Calculated properties

At the GGA-PBE level, Mn₂PBr (R3m, #160) (remark: not the ground state) shows a unit cell volume (hexagonal axes) of 306.9 Å³, a number of atoms in the cell of 12 and a volume per atom of 25.58 Å³.
At the MACE-MPA-0 (machine-learned potential) level, Nb₂Al (I4/mmm, #139) shows a unit cell volume of 104.1 Å³ and a number of atoms in the cell of 6.
At the r²SCAN level, Cu3Au-type Ni₃Sn shows a unit cell volume of 50.30 Å³ and a number of formula units Z of 1.
At the PBE+D4 level, rock-salt RbBr shows a unit cell volume (8 atoms) of 338.3 Å³.